DFT results

| Formula | Symmetry | Case | experimental value | Functional | Remark | Result |
|---|---|---|---|---|---|---|
| Ag3 Ce1 F7 | Cm, monoclinic | - | - | r²SCAN shifted to the HSE06 gap | - | calculated onset–gap separation (E_onset − E_gap) 0.01 eV; photon energy at which the direct absorption coefficient reaches 10 μm⁻¹ 2.60 eV; direct contribution to the absorption coefficient at 589 nm 0.00 per μm; maximum theoretical PV efficiency for a 0.5-micrometer-thick absorber (direct absorption only) 13.5 % |
| Cu1 I1 O6 Sr1 | P312, trigonal | - | - | AM05 | doubtful | E_f -1.00 eV per atom |
| Cr1 O12 P3 Ti2 | C2/c, monoclinic | - | - | r²SCAN+U | - | mass per unit volume 3.22 g/cm^3 |
| Al1 P1 S2 Se2 | C2, monoclinic | - | - | DFT (PBEsol) | - | static dielectric constant 8.9 |
| RbW5ReAsTe7 | P1 | - | - | DFT (r2SCAN) | - | B_0 43 GPa |
| Br6 Ca1 Rb1 Tl1 | P-31c, trigonal | - | - | r²SCAN+rVV10 | - | effective mass of electrons 1.30 mₑ |
| calcium ferrite-type SrIn2O4 | - | - | band gap 3.6 eV (tunnel structure) | hybrid DFT (HSE06) | - | calculated minimum direct energy gap 3.57 eV |
| rock-salt RbH | Fm-3m, cubic | Cu interstitial defect (Cu_i), at the chemical potential limit most favorable to the defect | - | r²SCAN+rVV10 with HSE06 band edges | - | defect formation energy with E_F halfway between the VBM and CBM 0.83 eV |
| Cs2CrBr6 | Fm-3m | +3% uniaxial strain along [110] | - | TPSS | - | average DOS within approximately ±0.2 eV of the Fermi level 1.555 states/eV per atom; spin polarisation in the vicinity of the Fermi level 52.05 %; maximum site-projected spin moment 2.652 Bohr magnetons |
| Hg1 S1 Te1 Zn1 | R3m, rhombohedral | - | - | vdW-DF2 | - | E_f -0.33 eV per atom |
| CaMgSiO4 olivine | - | - | - | optB86b-vdW | - | calculated energy gap 4.76 eV |
| Al6 Co5 Pt1 | Cmmm, orthorhombic | - | - | DFT (r2SCAN) | - | magnetisation μ_0M 0.011 T; spin polarization at the Fermi level 4 % |
| Al1 Mn1 Pd1 Ru1 | F-43m, cubic | - | - | DFT (r2SCAN) | - | B_0 185 GPa |
| Ba3 Hf2 O7 | I4/mmm, tetragonal | - | - | DFT (r2SCAN) | - | strongest IR peak position 267 cm-1; intensity of the strongest IR band 2782 km/mol; total IR intensity 12533 km/mol; highest polar longitudinal optical phonon frequency 685 cm-1 |
| Ag8 Al4 Ba1 | I4/mmm, tetragonal | - | - | DFT (r2SCAN) | - | ρλ along the worst axis 17.5 ×10⁻¹⁶ Ω m² |
| BaGa2SnS6 | C2/c | - | - | r²SCAN+rVV10 | - | Ba-site V_zz 7.65 ×10²¹ V/m²; (V_xx − V_yy)/V_zz at the Ba site 0.20; Ba quadrupolar coupling constant C_Q (absolute value) 43.6 MHz; highest nuclear quadrupole resonance frequency of barium 22.0 MHz; Ga-site V_zz 1.54 ×10²¹ V/m²; (V_xx − V_yy)/V_zz at the Ga site 0.87 |